| Crystal | Space group | Case | Theory | Remark | Result |
|---|---|---|---|---|---|
| rhombohedral Ba2Ni5Zn12 | R-3m, No. 166 | - | r2SCAN | - | absorption cross section per particle volume (C_abs/V) for a small sphere immersed in water, 400 to 700 nm 15 μm²/μm³; absorption cross section per particle volume (C_abs/V) for a small sphere immersed in water, 700 to 1350 nm 5.8 μm²/μm³ |
| orthorhombic Ta2NiS5 | Cmcm, No. 63 | - | r2SCAN+rVV10 | - | Ni–S nearest-neighbor distance 2.21 angstrom; Ta–S nearest-neighbor distance 2.42 angstrom |
| I-4 Zr3Te(100) on F-43m ZnS(110) | - | - | r2SCAN+rVV10 | - | d_min (film–substrate) 2.44 angstrom; interfacial dipole -1.69 eV |
| rhombohedral PtS2(0001) surface | R-3m, No. 166 | terminated by S over Pt, from the bulk band edges | r2SCAN+rVV10 | - | valence band maximum below the vacuum level 6.39 eV |
| HfTiO | Cmmm | (131) surface | r2SCAN | - | surface energy 1.98 J/m² |
| monoclinic C8H4MnO4 | P2/c, No. 13 | - | r2SCAN+rVV10 | - | Néel transition temperature 25 K; mean-field critical temperature 53 K; Curie–Weiss temperature -13 K; magnon bandwidth 7.7 meV; maximum magnon velocity v_max 2.2 km/s |
| rhombohedral KBrF6(11-20) surface | R-3m, No. 166 | 3.8 Å film | PBEsol | - | surface electron affinity 4.46 eV |
| monoclinic MnV11N6(011) surface | Cm, No. 8 | - | r2SCAN | - | surface energy 2.62 J/m² |
| tetragonal Al4C2SeS | I-4, No. 82 | vacancy on the S sublattice | r2SCAN with HSE06 band edges | further charges may be stable | E(2+/1+) - E_VBM 1.47 eV; E_CBM - E(2+/1+) 0.82 eV; E(1+/0) - E_VBM 1.70 eV; E_CBM - E(1+/0) 0.59 eV |
| monoclinic Mg3Se2S | Cc, No. 9 | electron carriers | r2SCAN + spin-orbit coupling | - | thermopower S with 1e+18 carriers/cm³ at 600 K -401 μV K⁻¹; thermopower S with 1e+19 carriers/cm³ at 600 K -212 μV K⁻¹; thermopower S with 1e+20 carriers/cm³ at 600 K -88 μV K⁻¹ |
| orthorhombic CuC2N3 | Cmcm, No. 63 | vacancy on the Cu sublattice, in equilibrium with the phases into which the crystal would decompose | r2SCAN+rVV10 with HSE06 band edges | - | E_f(q = 0, EF = E_VBM) 1.44 eV; E_f(q = -1, EF = E_VBM) 2.83 eV |
| InSb3S6 | P21/m | (001) surface, ending in S over Sb and S | r2SCAN+rVV10 | - | surface energy 0.17 J/m² |
| YMg2Pt | Cmcm | - | r2SCAN | - | Vzz at the Y nucleus 8.24 ×10²¹ V/m²; asymmetry parameter η of the Y EFG tensor 0.48; Vzz at the Mg nucleus -1.17 ×10²¹ V/m²; asymmetry parameter η of the Mg EFG tensor 0.69; magnitude of CQ(Mg) 5.61 MHz; highest-frequency Mg NQR line 1.56 MHz |
| rhombohedral BaIn2P2 | R-3m, No. 166 | - | PBEsol | - | minimum optical phonon frequency ω_min at the Γ point (imaginary modes negative) 58.21 cm^-1 |
| monoclinic Nb2V4Sn3C3 | C2/c, No. 15 | - | r2SCAN | - | mean Bader atomic volume of niobium 13.4 Å^3; mean Bader atomic volume of vanadium 10.0 Å^3; mean Bader atomic volume of tin 23.5 Å^3; mean Bader atomic volume of carbon 11.7 Å^3 |
| tetragonal HfPd5Sn | P4/mmm, No. 123 | - | r2SCAN | - | reflectance at a wavelength of 450 nm 60 %; reflectance at a wavelength of 550 nm 62 %; reflectance at a wavelength of 633 nm 63 %; reflectance at a wavelength of 650 nm 63 % |